Simulation summary

Crystal, Space group, Method, Result
thulium nickel silicide TmNiSi2, #63, r²SCAN, interband ε2 (0.5 eV) 45; interband ε2 (0.75 eV) 25; interband ε2 (1 eV) 18; interband ε2 (1.25 eV) 15; interband ε2 (1.5 eV) 16; interband ε2 (2 eV) 17
magnesium nickel palladium arsenide Mg2NiPdAs2, #72, r²SCAN, interband ε2 (0.5 eV) 51; interband ε2 (0.75 eV) 34; interband ε2 (1 eV) 21; interband ε2 (1.25 eV) 14; interband ε2 (1.5 eV) 6.4; interband ε2 (2 eV) 4.0
Y-Mg-Cu compound Y4MgCu3, #47, r²SCAN, interband ε2 (0.5 eV) 73; interband ε2 (0.75 eV) 48; interband ε2 (1 eV) 34; interband ε2 (1.25 eV) 17; interband ε2 (1.5 eV) 11; interband ε2 (2 eV) 10
Ti4Ru3Al, Pmmm, r²SCAN, interband ε2 (3 eV) 28; interband ε2 (5 eV) 11
Ti8Zn2C3N3, #164, r²SCAN, interband ε2 (3 eV) 13; interband ε2 (5 eV) 11
barium calcium germanide BaCa2Ge4, #71, r²SCAN, interband ε2 (0.5 eV) 13; interband ε2 (0.75 eV) 16; interband ε2 (1 eV) 12; interband ε2 (1.25 eV) 9.0; interband ε2 (1.5 eV) 8.1; interband ε2 (2 eV) 11
Mg-Ag-Zn compound Mg2Ag3Zn, #65, r²SCAN, interband ε2 (3 eV) 7.0; interband ε2 (5 eV) 2.3
platinum boride Pt5B2, #15, r²SCAN, interband ε2 (0.5 eV) 95; interband ε2 (0.75 eV) 71; interband ε2 (1 eV) 46; interband ε2 (1.25 eV) 33; interband ε2 (1.5 eV) 28; interband ε2 (2 eV) 19
Cu4AgZn8, I4/mmm, r²SCAN, interband ε2 (0.5 eV) 81; interband ε2 (0.75 eV) 65; interband ε2 (1 eV) 47; interband ε2 (1.25 eV) 61; interband ε2 (1.5 eV) 47; interband ε2 (2 eV) 28
strontium gold zinc phosphide Sr3Au2Zn2P4, #164, r²SCAN, interband ε2 (0.5 eV) 10; interband ε2 (0.75 eV) 5.8; interband ε2 (1 eV) 3.5; interband ε2 (1.25 eV) 3.0; interband ε2 (1.5 eV) 2.7; interband ε2 (2 eV) 4.6
Hf-Ni-Al compound HfNi4Al3, #123, r²SCAN, interband ε2 (3 eV) 13; interband ε2 (5 eV) 10
LaAuAl3, I4mm, r²SCAN, interband ε2 (0.5 eV) 13; interband ε2 (0.75 eV) 48; interband ε2 (1 eV) 39; interband ε2 (1.25 eV) 34; interband ε2 (1.5 eV) 29; interband ε2 (2 eV) 24